Crystal, Space group, Theory, max. EO coefficient rij [pm/V], Largest EO figure of merit n³r [pm/V], Maximum electro-optic figure of merit n³r/ε (ε along the field) [pm/V]
Y2Si(PO4)2(P2O7), P21212, r2SCAN, 0.60, 2.42, 0.38
MoO₃, R3c, r2SCAN, 36.1, 422, 24.2